DFT results

| Formula | Space group | Method | Result |
|---|---|---|---|
| VMnRh$_2$ | #123 | r²SCAN | partial DOS of V 3d states at E$_F$ per eV and V atom 1.27; partial DOS of Mn 3d states at E$_F$ per eV and Mn atom 0.84; partial DOS of Rh 4d states at E$_F$ per eV and Rh atom 0.89 |
| Sr$_3$Al$_2$Si$_3$ | #63 | r²SCAN | partial DOS of Sr 4d states at E$_F$ per eV and Sr atom 0.46; partial DOS of Al 3p states at E$_F$ per eV and Al atom 0.37; partial DOS of Si 3p states at E$_F$ per eV and Si atom 0.29 |
| ordered Sn$_{0.2}$Ge$_{0.8}$Se | #12 | r²SCAN | partial DOS of Sn 5s states at E$_F$ per eV and Sn atom 0.00; partial DOS of Sn 5p states at E$_F$ per eV and Sn atom 0.003; partial DOS of Ge 4s states at E$_F$ per eV and Ge atom 0.00; partial DOS of Ge 4p states at E$_F$ per eV and Ge atom 0.002; partial DOS of Se 4p states at E$_F$ per eV and Se atom 0.001 |
| SrCuSi$_2$ | #11 | r²SCAN | partial DOS of Sr 4d states at E$_F$ per eV and Sr atom 0.25; partial DOS of Cu 3d states at E$_F$ per eV and Cu atom 0.10; partial DOS of Si 3p states at E$_F$ per eV and Si atom 0.27 |
| Mg17Al12 | I-43m | r²SCAN | partial DOS of Al 3p states at E$_F$ per eV and Al atom 0.33 |
| La3Ga5TaO14 | P321 | r²SCAN | partial DOS of La 5d states at E$_F$ per eV and La atom 0.041; partial DOS of La 4f states at E$_F$ per eV and La atom 0.093; partial DOS of Ga 4s states at E$_F$ per eV and Ga atom 0.099; partial DOS of Ga 4p states at E$_F$ per eV and Ga atom 0.024; partial DOS of Ta 5d states at E$_F$ per eV and Ta atom 1.84; partial DOS of O 2p states at E$_F$ per eV and O atom 0.025 |
| UNi4Al | F-43m | r²SCAN | partial DOS of U 6d states at E$_F$ per eV and U atom 0.23; partial DOS of U 5f states at E$_F$ per eV and U atom 0.88; partial DOS of Ni 3d states at E$_F$ per eV and Ni atom 0.38; partial DOS of Al 3p states at E$_F$ per eV and Al atom 0.33 |
| Ni4AgZn5 | P4/mmm | r²SCAN | partial DOS of Ni 3d states at E$_F$ per eV and Ni atom 0.39; partial DOS of Ag 4d states at E$_F$ per eV and Ag atom 0.046; partial DOS of Zn 3d states at E$_F$ per eV and Zn atom 0.008 |
| Ti$_6$Zn$_5$Sn | #65 | r²SCAN | partial DOS of Ti 3d states at E$_F$ per eV and Ti atom 0.61; partial DOS of Zn 3d states at E$_F$ per eV and Zn atom 0.011; partial DOS of Sn 5s states at E$_F$ per eV and Sn atom 0.006; partial DOS of Sn 5p states at E$_F$ per eV and Sn atom 0.098 |
| Ti$_2$Te | #58 | r²SCAN | partial DOS of Ti 3d states at E$_F$ per eV and Ti atom 0.87; partial DOS of Te 5s states at E$_F$ per eV and Te atom 0.007; partial DOS of Te 5p states at E$_F$ per eV and Te atom 0.066 |
| Rh$_5$Sn$_2$Ge | #55 | r²SCAN | partial DOS of Rh 4d states at E$_F$ per eV and Rh atom 1.12; partial DOS of Sn 5s states at E$_F$ per eV and Sn atom 0.085; partial DOS of Sn 5p states at E$_F$ per eV and Sn atom 0.18; partial DOS of Ge 4s states at E$_F$ per eV and Ge atom 0.019; partial DOS of Ge 4p states at E$_F$ per eV and Ge atom 0.24 |
| Zr$_6$Pt$_2$C | #14 | r²SCAN | partial DOS of Zr 4d states at E$_F$ per eV and Zr atom 0.69; partial DOS of Pt 5d states at E$_F$ per eV and Pt atom 0.16; partial DOS of C 2p states at E$_F$ per eV and C atom 0.085 |
| Mg$_4$Ir$_3$Zn | #139 | r²SCAN | partial DOS of Ir 5d states at E$_F$ per eV and Ir atom 0.30; partial DOS of Zn 3d states at E$_F$ per eV and Zn atom 0.004 |
| Nb$_4$VMo$_5$ | #123 | r²SCAN | partial DOS of Nb 4d states at E$_F$ per eV and Nb atom 0.37; partial DOS of V 3d states at E$_F$ per eV and V atom 0.60; partial DOS of Mo 4d states at E$_F$ per eV and Mo atom 0.52 |
| Ti$_4$Pt$_5$Zn | #123 | r²SCAN | partial DOS of Ti 3d states at E$_F$ per eV and Ti atom 0.76; partial DOS of Pt 5d states at E$_F$ per eV and Pt atom 0.19; partial DOS of Zn 3d states at E$_F$ per eV and Zn atom 0.006 |
| La$_2$Pd$_6$Si | #164 | r²SCAN | partial DOS of La 5d states at E$_F$ per eV and La atom 0.50; partial DOS of La 4f states at E$_F$ per eV and La atom 0.072; partial DOS of Pd 4d states at E$_F$ per eV and Pd atom 0.30; partial DOS of Si 3p states at E$_F$ per eV and Si atom 1.17 |
| MgCu2Zn10 | Fmmm | r²SCAN | partial DOS of Cu 3d states at E$_F$ per eV and Cu atom 0.080; partial DOS of Zn 3d states at E$_F$ per eV and Zn atom 0.008 |
| ordered LaAu$_2$In$_{0.5}$Ga$_{1.5}$ | #115 | r²SCAN | partial DOS of La 5d states at E$_F$ per eV and La atom 1.03; partial DOS of La 4f states at E$_F$ per eV and La atom 0.11; partial DOS of Au 5d states at E$_F$ per eV and Au atom 0.13; partial DOS of In 5s states at E$_F$ per eV and In atom 0.035; partial DOS of In 5p states at E$_F$ per eV and In atom 0.42; partial DOS of Ga 4s states at E$_F$ per eV and Ga atom 0.050 |
| LaMgAgIn | #216 | r²SCAN | partial DOS of La 5d states at E$_F$ per eV and La atom 0.70; partial DOS of La 4f states at E$_F$ per eV and La atom 0.10; partial DOS of Ag 4d states at E$_F$ per eV and Ag atom 0.039; partial DOS of In 5s states at E$_F$ per eV and In atom 0.016; partial DOS of In 5p states at E$_F$ per eV and In atom 0.45 |
| TaRuPt$_2$ | #123 | r²SCAN | partial DOS of Ta 5d states at E$_F$ per eV and Ta atom 0.22; partial DOS of Ru 4d states at E$_F$ per eV and Ru atom 1.02; partial DOS of Pt 5d states at E$_F$ per eV and Pt atom 0.61 |
| MgZrAu$_2$ | #225 | r²SCAN | partial DOS of Zr 4d states at E$_F$ per eV and Zr atom 1.10; partial DOS of Au 5d states at E$_F$ per eV and Au atom 0.10 |
| Sc6MgNi5 | Cmmm | r²SCAN | partial DOS of Sc 3d states at E$_F$ per eV and Sc atom 0.56; partial DOS of Ni 3d states at E$_F$ per eV and Ni atom 0.46 |
| Ta$_2$Mn$_3$Fe | #166 | r²SCAN | partial DOS of Ta 5d states at E$_F$ per eV and Ta atom 0.75; partial DOS of Mn 3d states at E$_F$ per eV and Mn atom 0.84; partial DOS of Fe 3d states at E$_F$ per eV and Fe atom 0.63 |
| Sr2AgZn | P4/mmm | r²SCAN | partial DOS of Sr 4d states at E$_F$ per eV and Sr atom 0.97; partial DOS of Ag 4d states at E$_F$ per eV and Ag atom 0.035; partial DOS of Zn 3d states at E$_F$ per eV and Zn atom 0.008 |
| Y$_2$Pd$_2$Ga$_3$ | #12 | r²SCAN | partial DOS of Y 4d states at E$_F$ per eV and Y atom 0.77; partial DOS of Pd 4d states at E$_F$ per eV and Pd atom 0.18; partial DOS of Ga 4s states at E$_F$ per eV and Ga atom 0.041; partial DOS of Ga 4p states at E$_F$ per eV and Ga atom 0.37 |
| NiIrGe2 | Pmc21 | r²SCAN | partial DOS of Ni 3d states at E$_F$ per eV and Ni atom 0.31; partial DOS of Ir 5d states at E$_F$ per eV and Ir atom 0.35; partial DOS of Ge 4s states at E$_F$ per eV and Ge atom 0.037; partial DOS of Ge 4p states at E$_F$ per eV and Ge atom 0.17 |
| BaLa$_5$In$_4$ | #123 | r²SCAN | partial DOS of Ba 5d states at E$_F$ per eV and Ba atom 0.99; partial DOS of La 5d states at E$_F$ per eV and La atom 0.67; partial DOS of La 4f states at E$_F$ per eV and La atom 0.066; partial DOS of In 5s states at E$_F$ per eV and In atom 0.040; partial DOS of In 5p states at E$_F$ per eV and In atom 0.23 |
| Sm2Ni2In | Cmmm | r²SCAN | partial DOS of Sm 5d states at E$_F$ per eV and Sm atom 0.55; partial DOS of Ni 3d states at E$_F$ per eV and Ni atom 0.41; partial DOS of In 5s states at E$_F$ per eV and In atom 0.045; partial DOS of In 5p states at E$_F$ per eV and In atom 0.44 |
| Pd$_6$Au$_5$Te | #71 | r²SCAN | partial DOS of Pd 4d states at E$_F$ per eV and Pd atom 0.30; partial DOS of Au 5d states at E$_F$ per eV and Au atom 0.094; partial DOS of Te 5s states at E$_F$ per eV and Te atom 0.084; partial DOS of Te 5p states at E$_F$ per eV and Te atom 0.56 |
| orthorhombic La₃AgN | Cmcm | r²SCAN+rVV10 | partial DOS of La 5d states at E$_F$ per eV and La atom 1.06; partial DOS of La 4f states at E$_F$ per eV and La atom 0.092; partial DOS of Ag 4d states at E$_F$ per eV and Ag atom 0.057; partial DOS of N 2p states at E$_F$ per eV and N atom 0.11 |
| C16H22Fe3N2O20P4 | P-1 | r²SCAN+rVV10 | partial DOS of N 2p states at E$_F$ per eV and N atom 0.57; partial DOS of H 1s states at E$_F$ per eV and H atom 0.002; partial DOS of Fe 3d states at E$_F$ per eV and Fe atom 1.51; partial DOS of C 2p states at E$_F$ per eV and C atom 0.24; partial DOS of P 3p states at E$_F$ per eV and P atom 0.008; partial DOS of O 2p states at E$_F$ per eV and O atom 0.013 |
| BaPt$_6$Ga$_{12}$ | #166 | r²SCAN | partial DOS of Ba 5d states at E$_F$ per eV and Ba atom 0.17; partial DOS of Pt 5d states at E$_F$ per eV and Pt atom 0.15; partial DOS of Ga 4s states at E$_F$ per eV and Ga atom 0.062; partial DOS of Ga 4p states at E$_F$ per eV and Ga atom 0.17 |